Calculated properties

When tetragonal Na₃Li₂Br₃Cl₂ [I4/mmm] is calculated with r²SCAN+rVV10, the in-plane (ab) hole effective mass is 1.9 m₀.
We ran r²SCAN+rVV10 on triclinic C₁₂H₁₄ClN₅O₄ [P1̄] and found that its m_h* along a is 9.0 m₀.
When rhombohedral Cs₂ScInBr₆ [R3̄] is calculated with r²SCAN+rVV10, the in-plane (ab) hole effective mass is 0.76 m₀ and the c-axis hole mass m_h,c is 0.86 m₀.
When triclinic Nb₂O₅ [P1̄] is calculated with r²SCAN, the hole mass 4° off the a-axis is 4.3 m₀ and the effective mass of holes at 8° to the ac-plane normal is 20 m₀.